[HSE06 hybrid DFT] amorphous O0.6667Ge0.3333, Mo-on-Ge substitution (remark: this method missed its lab check; a learned potential made the glass): standard deviation over sites of the vertical level above valence band (charge +2 to +1) = 0.20 eV, standard deviation over sites of the vertical level above valence band (charge +1 to +2) = 0.17 eV, standard deviation over sites of the vertical level above valence band (charge +1 to 0) = 0.28 eV, standard deviation over sites of the vertical level above valence band (charge 0 to +1) = 0.25 eV, standard deviation over sites of the vertical level above valence band (charge -1 to 0) = 0.20 eV